First-principles data

According to G0W0 with spin-orbit coupling, CdMg2Se3 (Cc) has a theoretical E_gap of 3.43 eV.